Calculated properties

compound  space group  method  onset of direct absorption at 1 per μm [eV]  theoretical onset above band gap [eV]  onset of direct absorption at 10 per μm [eV]  direct absorption at 589 nm [per μm]  efficiency of an ideal solar cell 0.5 μm thick by direct absorption [%]
Mn₂CrTaO₆  R3, no. 146  r2SCAN+U shifted to the HSE06 gap  3.93  0.09  4.28  0.00  0.1
CuMg5Cl12  C2/m  r2SCAN+rVV10 shifted to the HSE06 gap  2.76  0.01  4.66  0.00  1.5
Cs4NpS4  I-42m  r2SCAN+rVV10 shifted to the HSE06 gap  2.96  0.03  3.46  0.00  3.8
LiSrAlF₆  P3̄1c, no. 163  r2SCAN shifted to the HSE06 gap  9.99  0.25  10.44  0.00  0.0
PbICl  Pnma, no. 62  r2SCAN+rVV10 shifted to the HSE06 gap  3.59  0.05  3.71  0.00  0.9
K₃RhCl₆  P2₁/c, no. 14  r2SCAN+rVV10 shifted to the HSE06 gap  3.56  0.13  3.90  0.00  1.0
Rb₃VO₃Se  R3c, no. 161  r2SCAN+rVV10 shifted to the HSE06 gap  4.23  0.00  4.31  0.00  0.0
La₃NpO₆Cl₃  P6₃/m, no. 176  r2SCAN shifted to the HSE06 gap  3.19  0.05  4.65  0.00  1.6
LaGdCu₂O₄  P3̄m1, no. 164  r2SCAN shifted to the HSE06 gap  3.94  0.08  4.08  0.00  0.1
MgF₂  I4₁/amd, no. 141  r2SCAN shifted to the HSE06 gap  9.79  0.33  10.12  0.00  0.0
Na₂Ti₂Si₂O₉  Pbcn, no. 60  r2SCAN shifted to the HSE06 gap  5.16  0.07  5.18  0.00  0.0
PdN₂O₂  R3̄m, no. 166  r2SCAN+rVV10 shifted to the HSE06 gap  3.50  0.49  3.55  0.00  1.1